Calculated properties

Calculations on Ba2MnO7Si2 in P4_2/mnm with r²SCAN+U yield a unit cell volume (Z = 4) of 751.7 Å³. Calculations on CuI6ORu2 in C2/m with r²SCAN+rVV10 yield a cell volume of 1226 Å³ and a number of atoms in the cell of 40. Calculations on Cr3Te4 in Pm-3m with DFT-r2SCAN yield a unit cell volume (Z = 1) of 177.1 Å³. With DFT (LDA), we obtain for CaCl2 in Fm-3m a volume of the unit cell of 278.3 Å³, a number of atoms in the cell of 12 and a volume per atom of 23.19 Å³. With DFT-r2SCAN, we obtain for B3Re4V in I4/mcm a unit cell volume of 347.5 Å³, a number of formula units Z of 4 and a volume per atom of 10.86 Å³. With r²SCANh, we obtain for As3Ga4InP2 in R3m a cell volume (hexagonal axes) of 680.6 Å³ and a number of atoms in the cell of 30. Calculations on MgScZr2 in P4mm with DFT-PBEsol yield a unit cell volume of 89.62 Å³ and a number of formula units Z of 1. With PET-MAD-S 1.6+D3(BJ) (machine-learned potential), we obtain for MgCd2Te3 in I-4m2 a volume of the unit cell of 408.0 Å³ and a number of formula units Z of 2. With DFT-r2SCAN, we obtain for AgAlCdTe3 in Cm a conventional cell volume (Z = 2) of 386.5 Å³. Calculations on Cu3PtY4 in Pmm2 with vdW-DF2 yield a unit cell volume (8 atoms) of 186.8 Å³ and a volume per atom of 23.35 Å³. With DFT-PBEsol, we obtain for Hf4LuYZr2 in Pmm2 a conventional cell volume (Z = 1) of 185.6 Å³. With BEEF-vdW, we obtain for θ-Al13Fe4 in C2/m a unit cell volume (102 atoms) of 1464 Å³. Calculations on Ru2Ni3PtAl6 in P4/mmm with DFT-PBEsol yield a cell volume (Z = 1) of 152.4 Å³. With DFT-r2SCAN, we obtain for AlFePt2 in I4/mmm a volume of the conventional unit cell (Z = 2) of 112.6 Å³. Calculations on Cd4HgSTe4 in R3m with DFT-r2SCAN yield a unit-cell volume (hexagonal axes) of 996.1 Å³ and a number of formula units Z of 3. With DFT-PBEsol, we obtain for CaO6SrTi2 in I-42m a unit cell volume of 228.3 Å³ and a number of formula units Z of 2. With OFR2, we obtain for YAu2Ge2 in I4/mmm a cell volume (Z = 2) of 193.8 Å³ and a volume per atom of 19.38 Å³. Calculations on B2CoFe in Amm2 with DFT-PBE yield a unit cell volume of 62.97 Å³ and a number of formula units Z of 2. Calculations on MoRh4Ti5 in P4/mmm with DFT (LDA) yield a volume of the unit cell of 142.8 Å³ and a number of atoms in the cell of 10. With r²SCAN+D3, we obtain for tetragonal BMn2 in I4/mcm a volume of the conventional unit cell of 108.5 Å³ and a number of atoms in the cell of 12. Calculations on Br6Cs2IrK in Fm-3m with PET-OMAD-S (machine-learned potential) yield a conventional cell volume of 1361 Å³, a number of formula units Z of 4 and a volume per atom of 34.03 Å³. Calculations on BaPtSi in Cmce with DFT-r2SCAN yield a conventional cell volume of 641.8 Å³, a number of atoms in the cell of 24 and a volume per atom of 26.74 Å³. Calculations on CaLa2CoNi in Pm with OFR2 yield a unit cell volume of 127.2 Å³, a number of atoms in the cell of 5 and a volume per atom of 25.44 Å³. With DFT-PBEsol, we obtain for BiSb2Sc3 in P6_3/mmc a cell volume V of 302.5 Å³ and a number of formula units Z of 2. With MACE-MPA-0 (machine-learned potential), we obtain for CdPb5Se3Te3 in P3m1 a unit cell volume (12 atoms) of 377.5 Å³. Calculations on Ti6PdSn in Pm-3 with DFT-r2SCAN yield a cell volume (8 atoms) of 135.1 Å³. With SevenNet-l3i5 (machine-learned potential), we obtain for Na3O9Sb2Ta in P-3m1 a unit cell volume of 187.0 Å³ and a number of formula units Z of 1. With DFT-r2SCAN, we obtain for Ge4Sn5 in R-3m a conventional cell volume (hexagonal axes) of 778.7 Å³ and a number of formula units Z of 3. Calculations on HfO5W in Pmm2 with DFT-PBEsol yield a volume of the unit cell of 196.4 Å³, a number of atoms in the cell of 14 and a volume per atom of 14.03 Å³. With SevenNet-l3i5 (machine-learned potential), we obtain for As2MgSn in P3m1 a volume of the conventional unit cell (4 atoms) of 113.9 Å³. Calculations on PdPt3 in Pm-3m with DFT-HSE06 yield a unit cell volume (Z = 1) of 59.97 Å³. With DFT-PBEsol, we obtain for LiHg2Al2 in P4/nmm a cell volume (Z = 2) of 210.2 Å³ and a volume per atom of 21.02 Å³.